{"formula": "ordered TlTe₀.₅S₁.₅", "sg": "Pnma", "xc": "r2SCAN+rVV10", "net magnetic moment μ [μB/atom]": 0.00}
{"formula": "ScHf₂Ta₂N₄", "sg": "R3̄m", "xc": "DFT (r2SCAN)", "net magnetic moment μ [μB/atom]": 0.00}
{"formula": "LiH2(BH4)", "sg": "I41md", "xc": "hybrid DFT (HSE06)", "net magnetic moment μ [μB/atom]": 0.00}
{"formula": "Li₄CuCl₅", "sg": "I4/mmm", "xc": "r2SCAN+rVV10", "net magnetic moment μ [μB/atom]": 0.00}
{"formula": "NaTaN₂", "sg": "P2/c", "xc": "DFT (r2SCAN)", "net magnetic moment μ [μB/atom]": 0.00}
{"formula": "Be₂AlF₇", "sg": "P6₃/m", "xc": "r2SCAN+rVV10", "net magnetic moment μ [μB/atom]": 0.00}
{"formula": "BaSb3", "sg": "C2/m", "xc": "r2SCAN+rVV10", "net magnetic moment μ [μB/atom]": 0.00}
{"formula": "CrVO5", "sg": "Cc", "xc": "r2SCAN+U", "net magnetic moment μ [μB/atom]": 0.00}
{"formula": "VCo₂", "sg": "Pnma", "xc": "DFT-PBEsol", "net magnetic moment μ [μB/atom]": 0.00}
{"formula": "Cu₂MoTe₄", "sg": "I4̄2m", "xc": "rev-vdW-DF2", "net magnetic moment μ [μB/atom]": 0.00}
{"formula": "BaBeGe₂Te₆", "sg": "P1", "xc": "HSEsol", "net magnetic moment μ [μB/atom]": 0.00}
{"formula": "Ba₂CuN₂", "sg": "I4/mmm", "xc": "r2SCAN+rVV10", "net magnetic moment μ [μB/atom]": 0.20}
{"formula": "BaH₂SeI₂", "sg": "Pnma", "xc": "DFT (r2SCAN)", "net magnetic moment μ [μB/atom]": 0.00}
{"formula": "CsLiTl₂O₄", "sg": "P2/m", "xc": "DFT (r2SCAN)", "net magnetic moment μ [μB/atom]": 0.00}
{"formula": "InS", "sg": "C2/m", "xc": "r2SCAN+rVV10", "net magnetic moment μ [μB/atom]": 0.00}
{"formula": "CaRh₂O₄", "sg": "Pnma", "xc": "DFT (r2SCAN)", "net magnetic moment μ [μB/atom]": 0.00}
{"formula": "Hf₂Pd₂GaBi", "sg": "P4̄m2", "xc": "DFT (r2SCAN)", "net magnetic moment μ [μB/atom]": 0.00}
{"formula": "Na₂BiSb", "sg": "Fm3̄m", "xc": "DFT (r2SCAN)", "net magnetic moment μ [μB/atom]": 0.00}
{"formula": "NaInTe2", "sg": "I-42d", "xc": "DFT (r2SCAN)", "net magnetic moment μ [μB/atom]": 0.00}
{"formula": "PdBe₅", "sg": "P6₃mc", "xc": "DFT (r2SCAN)", "net magnetic moment μ [μB/atom]": 0.00}
{"formula": "K₃Ca(PO₄)₂", "sg": "C2/m", "xc": "DFT (r2SCAN)", "remark": "the magnetic order is undecided", "net magnetic moment μ [μB/atom]": 0.07}
{"formula": "LiCdI₃", "sg": "P3m1", "xc": "HSE06+D3", "net magnetic moment μ [μB/atom]": 0.00}
{"formula": "NaPd₂In", "sg": "I4/mmm", "xc": "DFT-PBEsol", "net magnetic moment μ [μB/atom]": 0.00}
{"formula": "Os₃Sb₂As₄", "sg": "P2₁/c", "xc": "DFT (r2SCAN)", "net magnetic moment μ [μB/atom]": 0.00}
{"formula": "KTi4S8", "sg": "I4/m", "xc": "r2SCAN+rVV10", "net magnetic moment μ [μB/atom]": 0.00}
{"formula": "SiClF₂", "sg": "P2₁/c", "xc": "r2SCAN+rVV10", "net magnetic moment μ [μB/atom]": 0.00}
{"formula": "LaAlCO", "sg": "P4/nmm", "xc": "DFT (r2SCAN)", "net magnetic moment μ [μB/atom]": 0.00}
{"formula": "NaLi₂BiS₃", "sg": "P3m1", "xc": "r2SCAN+rVV10", "net magnetic moment μ [μB/atom]": 0.00}
{"formula": "Fe3V3Mo2O18", "sg": "P21/m", "xc": "r2SCAN+U", "remark": "the magnetic order is undecided", "net magnetic moment μ [μB/atom]": 0.00}
{"formula": "EuGeN₂", "sg": "P3m1", "case": "(0001) in-plane biaxial strain of -1%", "xc": "DFT-PBEsol", "net magnetic moment μ [μB/atom]": 1.67}
{"formula": "Hf₃TaC₄", "sg": "Pm3̄m", "xc": "DFT-PBE", "net magnetic moment μ [μB/atom]": 0.00}
{"formula": "Na₂S", "sg": "R3m", "xc": "DFT (r2SCAN)", "net magnetic moment μ [μB/atom]": 0.00}